Calculated properties

WTeSe (P-3m1) by r²SCAN+rVV10 -> mean Bader basin volume (W) 15.5 Å³, mean Bader basin volume (Te) 28.5 Å³, mean Bader basin volume (Se) 25.1 Å³